DFT results

Ti2Zn5Sn in Pbam by r2SCAN meta-GGA -> energy above hull 0.0 meV/atom, cohesive energy 2.75 eV/atom, states at Fermi level 0.41 per eV per atom, unenhanced Sommerfeld coefficient 7.68 mJ/(mol K²), density 7.22 g/cm³, formation energy with spin-orbit coupling -0.253 eV/atom
tetragonal Ca₂MnRh₃As₄ in P4̄m2 by r2SCAN meta-GGA -> energy above hull 89 meV/atom, cohesive energy 4.32 eV/atom, states at Fermi level 0.60 per eV per atom, unenhanced Sommerfeld coefficient 14.0 mJ/(mol K²), density 6.75 g/cm³
tetragonal YPtAl₆ in P4/mmm by r2SCAN meta-GGA -> energy above hull 58 meV/atom, cohesive energy 4.50 eV/atom, states at Fermi level 0.20 per eV per atom, unenhanced Sommerfeld coefficient 3.84 mJ/(mol K²), density 4.92 g/cm³, formation energy with spin-orbit coupling -0.580 eV/atom
orthorhombic Y₂Ni₄Al₃ in Cmce by r2SCAN meta-GGA -> energy above hull 51 meV/atom, cohesive energy 4.74 eV/atom, states at Fermi level 0.56 per eV per atom, unenhanced Sommerfeld coefficient 11.79 mJ/(mol K²), density 5.81 g/cm³
hexagonal Zr₄SiC₂P in P6̄m2 by r2SCAN meta-GGA -> energy above hull 98 meV/atom, cohesive energy 6.79 eV/atom, states at Fermi level 0.34 per eV per atom, unenhanced Sommerfeld coefficient 6.48 mJ/(mol K²), density 5.79 g/cm³
Ni2PtGe in P4/mmm by r2SCAN meta-GGA -> energy above hull 17 meV/atom, cohesive energy 4.99 eV/atom, states at Fermi level 0.36 per eV per atom, unenhanced Sommerfeld coefficient 3.40 mJ/(mol K²), density 12.81 g/cm³, formation energy with spin-orbit coupling -0.264 eV/atom
RbHf2Se4 in C2/m by r2SCAN+rVV10 -> energy above hull 0.0 meV/atom, cohesive energy 5.13 eV/atom, states at Fermi level 0.34 per eV per atom, unenhanced Sommerfeld coefficient 5.53 mJ/(mol K²), density 6.14 g/cm³, formation energy with spin-orbit coupling -1.557 eV/atom
BaCu2In3 in P6/mmm by r2SCAN meta-GGA -> energy above hull 112 meV/atom, cohesive energy 3.10 eV/atom, states at Fermi level 0.35 per eV per atom, unenhanced Sommerfeld coefficient 5.04 mJ/(mol K²), density 7.28 g/cm³
tetragonal Cs₃Ru₂OCl₁₀ in I4/mmm by r2SCAN+rVV10 -> energy above hull 17 meV/atom, cohesive energy 3.46 eV/atom, states at Fermi level 0.48 per eV per atom, unenhanced Sommerfeld coefficient 18.2 mJ/(mol K²), density 3.48 g/cm³
cubic Y₁₂Fe₆Sn in Im3̄ by r2SCAN meta-GGA -> energy above hull 94 meV/atom, cohesive energy 4.29 eV/atom, states at Fermi level 0.89 per eV per atom, unenhanced Sommerfeld coefficient 39.9 mJ/(mol K²), density 5.31 g/cm³, formation energy with spin-orbit coupling -0.045 eV/atom
hexagonal LaMgSn in P6₃/mmc by r2SCAN meta-GGA -> energy above hull 39 meV/atom, cohesive energy 3.63 eV/atom, states at Fermi level 0.60 per eV per atom, unenhanced Sommerfeld coefficient 4.26 mJ/(mol K²), density 5.60 g/cm³, formation energy with spin-orbit coupling -0.669 eV/atom
orthorhombic ScRhCuAu in Pmmm by r2SCAN meta-GGA -> energy above hull 0.0 meV/atom, cohesive energy 4.84 eV/atom, states at Fermi level 0.12 per eV per atom, unenhanced Sommerfeld coefficient 1.16 mJ/(mol K²), density 11.14 g/cm³, formation energy with spin-orbit coupling -0.661 eV/atom
trigonal BaMgAg₂In₂ in P3̄m1 by r2SCAN meta-GGA -> energy above hull 64 meV/atom, cohesive energy 2.72 eV/atom, states at Fermi level 0.45 per eV per atom, unenhanced Sommerfeld coefficient 6.42 mJ/(mol K²), density 6.31 g/cm³
orthorhombic Mg₂AgAl in Pmmm by r2SCAN meta-GGA -> energy above hull 67 meV/atom, cohesive energy 2.54 eV/atom, states at Fermi level 0.31 per eV per atom, unenhanced Sommerfeld coefficient 2.96 mJ/(mol K²), density 4.12 g/cm³
tetragonal LaNbSn in P4/nmm by r2SCAN meta-GGA -> energy above hull 145 meV/atom, cohesive energy 5.01 eV/atom, states at Fermi level 0.44 per eV per atom, unenhanced Sommerfeld coefficient 3.12 mJ/(mol K²), density 7.25 g/cm³, formation energy with spin-orbit coupling -0.477 eV/atom
orthorhombic Sr₅Ga₂ in Ibam by r2SCAN meta-GGA -> energy above hull 40 meV/atom, cohesive energy 2.35 eV/atom, states at Fermi level 0.16 per eV per atom, unenhanced Sommerfeld coefficient 2.59 mJ/(mol K²), density 3.69 g/cm³